crystal	symmetry	system	method	adsorption energy of CO by BEEF-vdW [eV]
Zr2InN	P6_3/mmc	(0001) surface plane, slab: large	BEEF-vdW, on RPBE's structures	-2.74